Simulation summary

* B1 RbCl: DFT (PBE) conventional cell volume 302.6 Å³, number of formula units Z 4, volume per atom 37.82 Å³
* InScB2Sb4 (space group I-42m): revTPSS unit-cell volume 381.7 Å³, number of atoms in the cell 16, volume per atom 23.86 Å³
* RbHgSb (space group P6_3/mmc): optB86b-vdW cell volume (Z = 2) 220.0 Å³
* ScV4C5 (space group R-3m): r2SCAN meta-GGA cell volume (hexagonal axes, Z = 3) 284.4 Å³
* ErMnCo4 (space group F-43m): DFT (PBEsol) unit cell volume (Z = 4) 313.2 Å³, volume per atom 13.05 Å³
* SrAgAs (space group P6_3/mmc): r2SCANh volume of the unit cell (6 atoms) 148.9 Å³
* HfZr2C (space group Fddd): r2SCAN meta-GGA cell volume 1219 Å³, number of formula units Z 16
* L12 TiAl3 (space group Pm-3m): EAM (force field) volume of the conventional unit cell (Z = 1) 67.87 Å³, volume per atom 16.97 Å³
* CaMgGe (space group F-43m): PBEsol+D3(BJ) conventional cell volume (Z = 4) 291.1 Å³, volume per atom 24.26 Å³
* NbPd5P (space group P4/mmm): r2SCAN meta-GGA volume of the conventional unit cell 107.0 Å³, number of formula units Z 1
* Ag3Co3SeS5 (space group Cm): MACE-MPA-0+D3(BJ) (machine-learned potential) unit cell volume 400.0 Å³, number of formula units Z 2, volume per atom 16.66 Å³
* KMnCl3 (space group I4/mcm): r2SCAN+U+rVV10 conventional cell volume 490.2 Å³, number of formula units Z 4